Calculated properties

Compound, Space group, System, Theory, Calculated Eg^dir [eV]
SrZrBiSbO8, "Cm, no. 8", -, GGA-PBEsol, 0.421
CsNaMgO2(110) surface, "C2/c, no. 15", 10.0 Å thick film, HSE, 2.383